When AgInGeSe4 in I-4 is calculated with HSE06+D3, the unit cell volume (Z = 2) is 349.9 Å³.
We ran DFT-HSE06 on ordered Mg0.75Cd0.25 in Fm-3m and found that its unit cell volume (16 atoms) is 351.2 Å³.
We ran DFT-PBEsol on tetragonal molybdenum(IV) oxide and found that its unit cell volume (Z = 2) is 67.37 Å³ and its volume per atom is 11.23 Å³.
When Li2AgF4 in P21/c is calculated with DFT-r2SCAN, the unit cell volume (Z = 2) is 149.9 Å³.
When Pd3Cd3Bi2 in Pm is calculated with DFT-PBE, the unit cell volume (8 atoms) is 175.4 Å³.
When Mg5Rh6Zn in Immm is calculated with DFT-r2SCAN, the unit cell volume is 347.5 Å³ and the number of formula units Z is 2.
We ran DFT-PBE on V9W4As in P63/mmc and found that its unit cell volume (Z = 2) is 434.6 Å³.
We ran DFT-PBE on Ti3CoPd2Ge3 in Amm2 and found that its unit cell volume is 273.0 Å³ and its number of formula units Z is 2.
We ran DFT-PBEsol on In3AlSb4 in Pmmm and found that its unit cell volume is 207.6 Å³ and its number of formula units Z is 1.
We ran DFT-r2SCAN on Ba4RuSi in P4/nmm and found that its unit cell volume (Z = 2) is 580.6 Å³.
When Li3Sb17S27 in P1 is calculated with r2SCAN+rVV10, the unit cell volume (47 atoms) is 1144 Å³ and the volume per atom is 24.33 Å³.
We ran DFT-r2SCAN on CaZrCoSi in Pmc21 and found that its unit cell volume is 346.7 Å³ and its number of formula units Z is 4.
We ran WC on LaYN2 in P-1 and found that its unit cell volume is 262.5 Å³, its number of formula units Z is 4 and its volume per atom is 16.40 Å³.
When SrPdAl4 in Pmma is calculated with DFT-r2SCAN, the unit cell volume (Z = 2) is 241.2 Å³.
We ran DFT-PBE on ordered Hf0.5Ti0.5O2 in P21/c and found that its unit cell volume (12 atoms) is 140.0 Å³.
We ran DFT-HSE06 on Hf2Mo in Cmcm and found that its unit cell volume (12 atoms) is 239.6 Å³.